## Mg₂CrV₃O₈ in R-3
r2SCAN+U results
centroid of the Mg-projected phonon DOS: 350 cm^-1
centroid of the Cr-projected phonon DOS: 310 cm^-1
centroid of the V-projected phonon DOS: 292 cm^-1
centroid of the O-projected phonon DOS: 470 cm^-1